Simulation summary

## Rh12V3Ti (space group Im-3m)
r2SCAN meta-GGA results
unit cell volume: 435.6 Å³
number of atoms in the cell: 32
volume per atom: 13.61 Å³

## RhSnSrO4 (space group I4mm)
MACE-MPA-0 (machine-learned potential) results
unit cell volume (Z = 2): 195.4 Å³

## Ca2BN2(N3) (space group C2/m)
HSE06 hybrid DFT results
unit cell volume (Z = 2): 249.0 Å³
volume per atom: 15.56 Å³

## PbZnYb (space group P63mc)
r2SCAN meta-GGA results
unit cell volume (6 atoms): 144.4 Å³
volume per atom: 24.07 Å³

## HfCo2Si2 (space group I4/mmm)
vdW-DF3-opt2 results
unit cell volume (Z = 2): 130.9 Å³
volume per atom: 13.09 Å³

## VAgCsBr6 (space group C2)
r2SCAN+U+rVV10 results
unit cell volume: 648.2 Å³
number of atoms in the cell: 18

## Mo2LaO6 (space group P21)
r2SCAN+U results
unit cell volume (18 atoms): 251.5 Å³

## Pt5Se4 (space group P21/c)
GFN1-xTB (tight binding) results
unit cell volume: 352.7 Å³
number of atoms in the cell: 18